Simulation summary

compound	symmetry	theory	Sommerfeld parameter γ [mJ/(mol K²)]
CuAl2-type Ta2Ni	-	PBEsol+DMFT	7.803
Ni3P2	P-4m2, #115	PBEsol+DMFT	9.435
VWIr2	Cmmm	PBEsol+DMFT	8.500
K2NiF4-type Sr2VO4	-	PBEsol+DMFT	33.656